junction between SrZrO3 and KNb0.5Ta0.5O3 on a (001) SrZrO3 substrate by a dielectric-dependent hybrid with spin–orbit coupling (remark: this method failed a lab check: barrier for electrons) => conduction band offset of the second layer with respect to the first layer -2.19 eV
Sn3O4 (Pbam), holes by HSE06 with spin–orbit coupling => Seebeck coefficient at 900 K and a carrier concentration of 1e+18 cm⁻³ 679 uV/K, Seebeck coefficient at 900 K and a carrier concentration of 1e+19 cm⁻³ 481 uV/K, Seebeck coefficient at 900 K and a carrier concentration of 1e+20 cm⁻³ 285 uV/K, Seebeck coefficient at 900 K and a carrier concentration of 1e+21 cm⁻³ 106 uV/K
rhombohedral CsInS2 (R-3m, rhombohedral) by r2SCAN => E_f -1.07 eV/atom
rhombohedral KNa2Au3SbP (R3m, rhombohedral) by SOGGA => min. optical phonon freq. at Γ (imag. as negative) 44.39 cm⁻¹
NbIr on 3C-SiC(110) by r2SCAN with HSE06 band edges (remark: this method failed its lab check) => Schottky barrier height for electrons 0.77 eV, Schottky barrier height for holes 1.45 eV
aragonite-type AmBO3 by r2SCAN => B–O nearest-neighbor distance 1.36 Å, Am–O nearest-neighbor distance 2.40 Å
tetragonal MoPd7 (I4/mmm, tetragonal) by r2SCAN => net magnetic moment μ 0.00 Bohr magnetons per atom
orthorhombic BiFeO4 (Cmmm, orthorhombic) by r2SCAN with spin–orbit coupling => magneto-crystalline anisotropy energy density K_MCA 0.44 MJ/m³, magneto-crystalline anisotropy energy E_MCA 0.20 meV per magnetic atom